Simulation summary

ScSeF in C2/m by SCAN+rVV10 → cell volume (12 atoms) 214.0 Å³, volume per atom 17.83 Å³